Computed values

lithium aluminum nitride (space group Ia$\bar{3}$), $\mathrm{Mg_{Al}}$, in the growth limit that most favours this defect
functional: r2SCAN with HSE06 band edges
remark: further charges may be stable
formation energy with Fermi level in mid gap: 0.31 eV